When Ag1 Al1 Se2 (space group P42/m) is calculated with LDA (VWN) (remark: doubtful: it includes the strain energy of another functional's geometry), the energy relative to the I-42d structure is 109.9 meV/atom.
We ran anisotropic Eliashberg theory in r2SCAN on C7 Hf4 Sc2 (space group I4/mmm) and found that its superconducting temperature by anisotropic Eliashberg theory in r2SCAN is 0.6 K.
When half-Heusler MnCoSb (space group F-43m) is calculated with r2SCAN, the elastic constant (C11) is 183 GPa, the elastic constant (C12) is 62.3 GPa and the elastic constant (C44) is 61.6 GPa.
We ran SCAN on an Ag1 S2 Sb1(001) slab (space group P2/c) (film thickness 10.8 Å) (remark: doubtful: it includes the strain energy of another functional's geometry) and found that its surface energy is 0.21 J/m2.